At the r²SCAN level, Bi dissolved in Ti shows a dγ_SF/dc of -35.956 mJ/m² per at.%, a stacking fault energy (SFE) of the pure host of 349.498 mJ/m² and a ΔV per solute atom of 6.766 Å^3.
At the r²SCAN level, As dissolved in Cu shows a dγ_SF/dc of -7.83 mJ/m² per at.%, a stacking fault energy (SFE) of the pure host of 51.1 mJ/m² and a ΔV per solute atom of 5.12 Å^3.